Calculated properties

| compound | space group | case | method | remark | result |
|---|---|---|---|---|---|
| LaSb3O9 | Cmcm | N on O's site, site 8f at 0 0.16 0.62 | r²SCAN with HSE06 band edges | - | transition level above valence band (0/-1) 2.41 eV; transition level below conduction band (0/-1) 1.10 eV |
| monoclinic HfO2 | - | Ba-Li pair (Ba_Hf–Li_i) | HSE | the host may rearrange around Ba_Hf–Li_i(+1) | transition level above valence band (+1/-1) 1.39 eV; transition level below conduction band (+1/-1) 4.30 eV |
| 1:2 ordered perovskite Ba3MgNb2O9 | - | Ba-site Tb (TbBa), Wyckoff position 1a (0, 0, 0) | r²SCAN with HSE06 band edges | further charges may be stable; 4f levels left out | transition level above valence band (+1/0) 3.82 eV |
| Bi2WO6 | Aea2, No. 41 | Bi vacancy (VBi) | HSE | By its imaginary polar vibration the perfect crystal would distort at 0 K, and these numbers are for the undistorted form | transition level above valence band (+3/+2) 0.14 eV; transition level below conduction band (+3/+2) 3.16 eV; transition level above valence band (+2/+1) 1.12 eV; transition level below conduction band (+2/+1) 2.19 eV; transition level above valence band (+1/-3) 1.24 eV; transition level below conduction band (+1/-3) 2.06 eV |